Computed values

Q: What does DFT (r2SCAN) give for a (100) slab of orthorhombic Pd2B (space group Pnnm) (outermost layer half a plane of Pd, subsurface B, 2 Pd and B)?
A: The work function is 3.9 eV.

Q: What does DFT (r2SCAN) give for hexagonal Zr6BSi2 (space group P-62m)?
A: The resistivity at 300 K is 65 μΩ cm.